Computed values

Formula, Space group, System, experimental value, Method, Result
InSbSn, P6₃mc, -, -, hybrid DFT (HSE06), minimum optical phonon frequency ω_min at the Γ point (imaginary modes negative) 45.11 cm⁻¹
beta-SnTe, -, under uniaxial strain of -2.25% in the [001] direction, -, AM05, minimum optical phonon frequency ω_min at the Γ point (imaginary modes negative) 23.05 cm⁻¹
Cu2CdSnSe3Te, Cm, -, -, DFT (LDA), minimum optical phonon frequency ω_min at the Γ point (imaginary modes negative) 46.76 cm⁻¹
O₄SiSr₂, I4/mmm, -, "O4SiSr2 (phase not stated): refractive index = 1.732 (at 589 nm, middle principal value)", DFT (PBEsol), minimum optical phonon frequency ω_min at the Γ point (imaginary modes negative) 145.2 cm⁻¹; mean high-frequency relative permittivity 3.846; directionally averaged long-wavelength refractive index 1.961; signed birefringence (nε − nω) -0.011
Al₂GaN₄Y, Pmm2, "uniaxial ε_[010] = +3.6%, ε⊥ = 0", -, r2SCAN+D3(BJ)-ATM, minimum optical phonon frequency ω_min at the Γ point (imaginary modes negative) 132.2 cm⁻¹; mean high-frequency relative permittivity 5.468; directionally averaged long-wavelength refractive index 2.338
ordered Ge₀.₆Si₀.₄, R3̄m, (0001)-plane biaxial strain: +4.5%, -, DFT (LDA), minimum optical phonon frequency ω_min at the Γ point (imaginary modes negative) 53.67 cm⁻¹
Co₄Hf₅Zn, P4/mmm, -, -, DFT (PBEsol), minimum optical phonon frequency ω_min at the Γ point (imaginary modes negative) 38.22 cm⁻¹
CsF₆KZr, P312, (101̄0)-plane biaxial strain: -3%, -, DFT (PBEsol), minimum optical phonon frequency ω_min at the Γ point (imaginary modes negative) 18.73 cm⁻¹; mean high-frequency relative permittivity 1.980; directionally averaged long-wavelength refractive index 1.407